Calculated properties

According to HSE06 hybrid DFT, a random solid solution of CdGexSi1−xP2 (x = 0.375) in I-42d, No. 122 has a computed band gap with spin-orbit coupling of 2.01 eV.
At the HSE06 hybrid DFT level, monoclinic AgClTe in C2/m, No. 12 shows a computed band gap with spin-orbit coupling of 0.00 eV.
At the r2SCAN meta-GGA level, tetragonal MgPt2SrZn in I-4m2, No. 119 shows a computed band gap with spin-orbit coupling of 0.00 eV.
According to r2SCAN meta-GGA, TaNbFe2 in Fm-3m has a computed band gap with spin-orbit coupling of 0.00 eV.
According to r2SCAN meta-GGA, monoclinic La3P2Pt4 in C2/m, No. 12 has a computed band gap with spin-orbit coupling of 0.00 eV.
At the r2SCAN meta-GGA level, orthorhombic RhRu6Ta5 in Immm, No. 71 shows a computed band gap with spin-orbit coupling of 0.00 eV.
According to r2SCAN meta-GGA, Au6Zn in R-3m has a computed band gap with spin-orbit coupling of 0.00 eV.
According to r2SCAN meta-GGA, tetragonal LaMgSn6 in P4/mmm, No. 123 has a computed band gap with spin-orbit coupling of 0.00 eV.
According to HSE06 hybrid DFT, a random alloy of SrSi0.125Ge0.875O3 in C2/c has a computed band gap with spin-orbit coupling of 5.35 eV, a computed least direct gap of 5.47 eV and a computed gap bowing of 0.73 eV.
At the HSE06 hybrid DFT level, a random solid solution of HgSe1−xTex (x = 0.619) in P3221, No. 154 shows a computed band gap with spin-orbit coupling of 1.07 eV, a computed least direct gap of 1.27 eV and a computed gap bowing of 0.15 eV.
According to HSE06 hybrid DFT, orthorhombic ordered Hg0.75Cd0.25H in Immm, No. 71 has a computed band gap with spin-orbit coupling of 0.00 eV.
According to HSE06 hybrid DFT, Na2BaCd2Sn2 in R-3m has a computed band gap with spin-orbit coupling of 0.00 eV.
According to r2SCAN meta-GGA, monoclinic Ag3Se6SnY2 in C2/m, No. 12 has a computed band gap with spin-orbit coupling of 0.00 eV.
According to HSE06 hybrid DFT, a random solid solution of (GaxAs1−x)2O3 (x = 0.625) in C2/m, No. 12 (remark: The cell didn't keep the structure that is given, since its atoms moved up to 1.5 Å from their sites, so its values are those of a distorted form) has a computed band gap with spin-orbit coupling of 3.90 eV.
According to r2SCAN meta-GGA, hexagonal HPuS in P-6m2, No. 187 has a computed band gap with spin-orbit coupling of 0.00 eV.
According to r2SCAN meta-GGA, Gd5Sn3O in I4/mcm has a computed band gap with spin-orbit coupling of 0.00 eV.
According to r2SCAN meta-GGA, tetragonal Ba2O6PuTh in I4/m, No. 87 has a computed band gap with spin-orbit coupling of 0.89 eV.
At the r2SCAN meta-GGA level, La5Au2 in C2/c shows a computed band gap with spin-orbit coupling of 0.00 eV.
At the r2SCAN meta-GGA level, monoclinic Al11Mg17Sn in Cm, No. 8 shows a computed band gap with spin-orbit coupling of 0.00 eV.
At the r2SCAN+rVV10 level, BiNi2Te3 in R-3m shows a computed band gap with spin-orbit coupling of 0.00 eV.
According to r2SCAN meta-GGA, MnAg3Au4 in I4/mmm has a computed band gap with spin-orbit coupling of 0.00 eV.
At the HSE06 hybrid DFT level, trigonal Cu2Ge2SrTh in P-3m1, No. 164 shows a computed band gap with spin-orbit coupling of 0.00 eV.
At the HSE06 hybrid DFT level, a random solid solution of YNbxTa1−xO4 (x = 0.75) in C2/c, No. 15 shows a computed band gap with spin-orbit coupling of 5.27 eV, a computed least direct gap of 5.49 eV and a computed gap bowing of 0.58 eV.
At the HSE06 hybrid DFT level, a random solid solution of CuInxAl1−xTe2 (x = 0.1) in I-42d, No. 122 shows a computed band gap with spin-orbit coupling of 1.87 eV and a computed gap bowing of 1.34 eV.
At the HSE06 hybrid DFT level, monoclinic ordered PbZr0.75Ti0.25O3 in Pm, No. 6 shows a computed band gap with spin-orbit coupling of 3.66 eV.
According to HSE06+D3, monoclinic O15Pb16Te in Cm, No. 8 has a computed band gap with spin-orbit coupling of 2.04 eV, a density of 9.55 g/cm³ and an energy above competing phases of 81 meV/atom.
According to r2SCAN meta-GGA, tetragonal AuPdZn2 in P4/mmm, No. 123 has a computed band gap with spin-orbit coupling of 0.00 eV.
According to HSE06 hybrid DFT, a random solid solution of Ba5Nb1.5Ta2.5O15 in P-3m1, No. 164 has a computed band gap with spin-orbit coupling of 4.24 eV, a computed least direct gap of 4.33 eV, a computed gap bowing of 0.55 eV and a bowing with spin-orbit coupling of 0.37 eV.
At the r2SCAN meta-GGA level, hexagonal Cu6S8SiW in P63mc, No. 186 shows a computed band gap with spin-orbit coupling of 1.34 eV.
According to HSEsol, Cs23AlTh12Se36 in Cm has a computed band gap with spin-orbit coupling of 2.06 eV, a density of 5.45 g/cm³ and an energy above competing phases of 32 meV/atom.
At the r2SCAN meta-GGA level, YbRh6P4 in P-6 shows a computed band gap with spin-orbit coupling of 0.00 eV.
At the HSE06 hybrid DFT level, a random alloy of Ca2Ga1.786Al0.214O5 in Ima2 shows a computed band gap with spin-orbit coupling of 4.19 eV and a computed gap bowing of -0.33 eV.